Calculated properties

- Ba1 Ni1 O7 P2 (space group P1̄): r2SCAN+U maximum phonon frequency 1253 1/cm, maximum longitudinal phonon frequency at the Gamma point 1253 1/cm, mean phonon frequency 472 1/cm, Debye temperature from the mean phonon frequency 906 K, largest gap in the vibrational density of states (VDOS) 131 1/cm, zero-point energy 87.9 meV per atom
- CaLaIrPd (space group F-43m): r2SCAN ⟨V_Bader⟩(Ca) 12.9 Å³, ⟨V_Bader⟩(La) 20.6 Å³, ⟨V_Bader⟩(Ir) 30.0 Å³, ⟨V_Bader⟩(Pd) 24.8 Å³
- Ag2 Cu1 F4 (space group Cmmm): r2SCAN saturation magnetic polarisation J_s 0.12 T, spin polarization at the Fermi level -65 %
- SrGa2As2 (space group P2/m): r2SCAN net magnetization 0.00 μ_B/atom